Calculated properties

When EuCo2P2 in I4/mmm is calculated with r2SCAN, the magnetization M is 1.62 μB/atom. When Cs2ZnF4 in Pnma is calculated with r2SCAN, the magnetization M is 0.00 μB/atom. When Mn4OSe3 in R3m is calculated with r2SCAN, the magnetization M is 1.25 μB/atom. When PbSeO3 in P21/m is calculated with r2SCAN, the magnetization M is 0.00 μB/atom. We ran r2SCAN+U on Y3Mn2As2F7 in Immm and found that its magnetization M is 0.00 μB/atom. We ran r2SCAN+D4 on AgCSO3F3 in R-3 and found that its magnetization M is 0.00 μB/atom. When Li2MnFeO4 in I-4m2 is calculated with r2SCAN, the magnetization M is 0.00 μB/atom. When Na3YI6 in R3 is calculated with r2SCAN+rVV10, the magnetization M is 0.00 μB/atom. We ran r2SCAN on CaBe2N2 in P4/mbm and found that its magnetization M is 0.00 μB/atom. We ran r2SCAN+rVV10 on BiMgS2Cl in Pnma and found that its magnetization M is 0.00 μB/atom. When Cs3Mo2Br3Cl6 in R3m is calculated with r2SCAN+U+rVV10, the magnetization M is 0.00 μB/atom. When NdAlO3 in R-3c is calculated with r2SCAN (remark: 4f moments left out), the magnetization M is 0.00 μB/atom. When LiScSe2 in I-42d is calculated with r2SCAN, the magnetization M is 0.00 μB/atom. We ran r2SCAN on HfZnAl2 in P3121 and found that its magnetization M is 0.00 μB/atom. When CuZnTlP4 in I-4m2 is calculated with r2SCAN+rVV10, the magnetization M is 0.00 μB/atom. When Cs2PdBr6 in Fm-3m is calculated with PBE, the magnetization M is 0.00 μB/atom.